[r2SCAN+U+rVV10] KCuCrCl6 [C2]: energy above hull = 36 meV/atom, density = 2.69 g/cm³
[r2SCAN+rVV10] C3H8ON2 [P21212]: energy above hull = 93 meV/atom, cohesive energy = 4.22 eV/atom, density = 1.30 g/cm³
[r2SCAN] Au2Al2SeS3 [C2, No. 5]: energy above hull = 116 meV/atom, cohesive energy = 3.88 eV/atom, density = 5.91 g/cm³, formation energy with spin-orbit coupling = -0.686 eV/atom
[r2SCAN+rVV10] Rb3Sm2TmTe6 [C2/m, No. 12] (remark: 4f levels left out): energy above hull = 1 meV/atom, density = 5.55 g/cm³